DFT results

DyPdPb [P-62m] by r2SCAN → real permittivity ε′ at 633 nm -1.1, imaginary relative permittivity (2nk) at 633 nm 23
a-Ge13.9Nb10.1Si7.6O68.4 by r2SCAN+rVV10 (remark: a learned potential made the glass; the cells have voids) → Born effective charge averaged over Ge atoms 3.54 e, Born effective charge averaged over Nb atoms 5.28 e, Born effective charge averaged over O atoms -1.91 e, Born effective charge averaged over Si atoms 3.61 e
Ta0.9Al0.1O2.4 gate dielectric on GaAs by r2SCAN (remark: a learned potential made the glass; this method failed its lab check) → density ρ of the insulating film 6.533 g/cm3, high-frequency dielectric constant of the insulator 3.785
tetragonal Ta4NbRh5 [P4/mmm, #123] by r2SCAN → CIELAB lightness L* 81, a* value -4, b* (CIELAB color) 1, C*ab 4
CaGa2O4 [Pna21], O vacancy, site 4a at 0.09 0.13 0.52, in the growth that favours it most by r2SCAN with HSE06 band edges (remark: further charges may be stable) → ΔHf (EF = E_VBM + Eg/2) -0.04 eV
LiPrGe [P-62m] by r2SCAN → B/G ratio 1.42, compressional wave velocity 4.54 km s⁻¹, transverse sound velocity 2.73 km s⁻¹, average acoustic velocity 3.02 km s⁻¹, Debye characteristic temperature 317 K, minimum lattice thermal conductivity 0.69 W/(m K)
rhombohedral TlCaTeBr [R3m, #160] by r2SCAN+rVV10 → energy spacing of the two uppermost valence bands 0.10 eV
monoclinic HfO2 [P2_1/c, #14], Sn dopant on a Hf site next to a Ta dopant on a Hf site (Sn_Hf–Ta_Hf) by HSE06 (remark: some electrons of Sn_Hf–Ta_Hf(-2) may be the host's own) → spin magnetic moment in the -2 charge state 1 μ_B